r2SCAN meta-GGA predicts that orthorhombic Ga2Ag3Mg (Cmmm) has a bulk modulus of 82 GPa.
HISS predicts that Zr substituting for Ca in BaCaAu2 (P4/mmm) (1 in 8) has a DOS near EF (about ±0.4 eV) of 0.590 states/eV per atom.
HSE06 with spin–orbit coupling gives hole-type charge carriers in rhombohedral ScBi3O6 (R-3) a Seebeck coefficient α for a doping density of 1e+18/cm³ at 600 K of 729 μV/K, a Seebeck coefficient α for a doping density of 1e+19/cm³ at 600 K of 531 μV/K, a Seebeck coefficient α for a doping density of 1e+20/cm³ at 600 K of 333 μV/K and a Seebeck coefficient α for a doping density of 1e+21/cm³ at 600 K of 139 μV/K.
r2SCAN+U predicts that Ag2PbNpBr8 (P-1) has a n(Np 5f) per atom summed over filled states of 3.8, a centre of gravity of the occupied Np 5f states with respect to the top of the valence band of -1.96 eV, a n(Br 4p) per atom summed over filled states of 5.3 and a centre of gravity of the occupied Br 4p states with respect to the top of the valence band of -2.35 eV.
r2SCAN meta-GGA gives La4NiIr3 (Pmm2) a shear modulus G of 21.6 GPa, an elastic modulus of 59.4 GPa, a ν of 0.38, a density of 10.4 g/cm^3, a hydrostatic bulk modulus of 79.5 GPa and a universal anisotropic index of 0.47.
r2SCAN+rVV10 gives SrHBr (001) covered by SrSe (100) a separation work of 0.52 J m⁻², a shortest interatomic distance across the interface of 3.06 Å and an interface dipole Δ of -0.52 eV.
r2SCAN meta-GGA gives monoclinic Zn7Au4Ca3 (C2/m) a bulk modulus of 77 GPa.
r2SCAN+rVV10 predicts that CuZn(110) on BaO-ended BaZrO3(001) (cubic perovskite structure) (remark: this method failed a lab check: a work of adhesion's change between two substrates) has an ideal work of separation (W_sep) of 0.81 J m⁻², a W_adh (upper limit 2 × metal surface energy) of 0.81 J m⁻² and a Young contact angle θY of 120 deg.
HSE06 hybrid DFT gives a hydrogen interstitial defect in monoclinic ScYSe3 (C2/m) a (+1/-1) level relative to the valence band maximum of 1.30 eV and a (+1/-1) level's depth below the conduction band minimum of 0.14 eV.
r2SCAN+U+rVV10 shifted to the HSE06 gap gives RbNiScCl6 (P312) a n⊥c (λ = 589 nm) of 1.76 and a c-axis refractive index at 589 nm of 1.73.
r2SCAN meta-GGA predicts that Ca2IrPd3Ga4 (P-4m2) has an ε2 at 0.5 eV excluding the intraband (Drude) term of 106, an ε2 at 0.75 eV excluding the intraband (Drude) term of 76, an ε2 at 1 eV excluding the intraband (Drude) term of 33, an ε2 at 1.25 eV excluding the intraband (Drude) term of 31, an ε2 at 1.5 eV excluding the intraband (Drude) term of 21 and an ε2 at 2 eV excluding the intraband (Drude) term of 16.
r2SCAN meta-GGA predicts that rhombohedral Ni9MgCa2 (R-3m) has a magnetic moment per atom of 0.3 μB/atom.
r2SCAN meta-GGA predicts that cubic Cu2TlRbH4 (F-43m) has a formation energy per atom of 0.0 eV atom⁻¹.
r2SCAN+rVV10 gives amorphous Ge25Sb17Se44Te14 (remark: a learned potential made the glass; this method failed its lab check; its conductivities tend to be low) a thermal conductivity (Allen-Feldman, 100 K) of 0.139 W/(m·K), a thermal conductivity (Allen-Feldman, 150 K) of 0.146 W/(m·K), a thermal conductivity (Allen-Feldman, 200 K) of 0.150 W/(m·K), a thermal conductivity (Allen-Feldman, 250 K) of 0.151 W/(m·K), a thermal conductivity (Allen-Feldman, 400 K) of 0.153 W/(m·K) and a thermal conductivity (Allen-Feldman, 500 K) of 0.153 W/(m·K).
r2SCAN+U predicts that cubic MoNbRa2O6 (Fm-3m) has a mean Bader effective charge QB of Ra of 1.62 e, a mean Bader effective charge QB of Nb of 2.78 e, a mean Bader effective charge QB of Mo of 1.99 e and a mean Bader effective charge QB of O of -1.34 e.
r2SCAN meta-GGA gives tetragonal AuAg4Ca5 (P4/mmm) an ε2 at 0.5 eV excluding the intraband (Drude) term of 6.0, an ε2 at 0.75 eV excluding the intraband (Drude) term of 2.9, an ε2 at 1 eV excluding the intraband (Drude) term of 3.3, an ε2 at 1.25 eV excluding the intraband (Drude) term of 4.1, an ε2 at 1.5 eV excluding the intraband (Drude) term of 6.4 and an ε2 at 2 eV excluding the intraband (Drude) term of 7.1.
r2SCAN+rVV10 with HSE06 band edges gives Fd-3m Ge(110) on Fm-3m BaO(100), fit 2 a barrier height for holes going from the film to the substrate of 2.02 eV and a barrier height for electrons going from the substrate to the film of -0.532 eV.
HSE06 with spin–orbit coupling gives hole-type charge carriers in triclinic Ag2BaSiSeS3 (P1) a Seebeck coefficient α for a doping density of 1e+18/cm³ at 300 K of 386 μV/K, a Seebeck coefficient α for a doping density of 1e+19/cm³ at 300 K of 198 μV/K and a Seebeck coefficient α for a doping density of 1e+20/cm³ at 300 K of 62 μV/K.
r2SCAN with spin–orbit coupling gives hole-type charge carriers in sulvanite-type TaCu3Se4 a Seebeck coefficient α for a doping density of 1e+18/cm³ at 300 K of 557 μV/K, a Seebeck coefficient α for a doping density of 1e+19/cm³ at 300 K of 362 μV/K, a Seebeck coefficient α for a doping density of 1e+20/cm³ at 300 K of 184 μV/K and a Seebeck coefficient α for a doping density of 1e+21/cm³ at 300 K of 66 μV/K.
HSE06 hybrid DFT gives lithium at the gallium position complexed with a beryllium interstitial defect in GaN (remark: Li_Ga–Be_i can rearrange into a lower defect; shallow levels aren't counted) a maximum stable charge of 1 e.
PET-OMat-S (machine-learned potential) gives rhombohedral AlKSbH (R3m) a lowest optical-branch frequency at the BZ center (negative for an imaginary mode) of 76.85 1/cm.
r2SCAN meta-GGA predicts that tetragonal GaPd6Ta (P4/mmm) has an unscreened plasma energy of the conduction electrons of 2.50 eV, a lowest bare plasma energy over all polarisations of 2.39 eV, a percentage of solar radiation absorbed by an opaque slab of 39 %, a VLT (10 nm film) of 11 % and an average interband ε₂ between 800 and 2500 nm of 32.
DFT (PBEsol) predicts that hexagonal RhTi2C (P63/mmc) has a lowest optical-branch frequency at the BZ center (negative for an imaginary mode) of 60.87 1/cm, a phonon-limited in-plane resistivity ρab at 300 K of 12.94 μΩ-cm, an e-ph resistivity at 300 K (I ∥ c) of 28.97 μΩ-cm, an electron-phonon coupling constant λ of 0.254 and an electronic MFP λe (T = 300 K) of 9.389 nm.
optB86b-vdW predicts that AlB2-type CrB2 has a formation energy per atom of -0.3 eV atom⁻¹. Experiment gives it a formation enthalpy of -130 kJ/mol (298 K).